Task: estimate the r2SCAN+SOC result for ZnO (P63mc) (remark: The undoped crystal's own electrons and holes change the coefficient by 10 μV/K or more up to 10¹⁸ per cm³ at 900 K, and the second set's often at heavier doping and lower temperature too. Those values hang on the gap, and on giving electrons and holes the same relaxation time. r2SCAN usually makes a gap too narrow).
Answer: ratio of electrical conductivity to relaxation time at 600 K without doping 0.00012 ×10¹⁸ per Ω m s and ratio of electrical conductivity to relaxation time at 900 K without doping 0.0086 ×10¹⁸ per Ω m s

Task: estimate the r²SCAN result for GaP₂ (Pa3̄) (on the lattice of SiP2).
Answer: mean NN distance 2.182 Å and Ga-site bond length averaged over the 6 nearest neighbours 2.419 Å

Task: estimate the HSE06+SOC result for SnTiS₃ (Pnma).
Answer: ratio of electrical conductivity to relaxation time at 600 K without doping 0.0034 ×10¹⁸ per Ω m s and ratio of electrical conductivity to relaxation time at 900 K without doping 0.080 ×10¹⁸ per Ω m s

Q: What does GGA-PBEsol give for CuYMgP₂ (P3m1)?
A: The incompressibility is 82 GPa.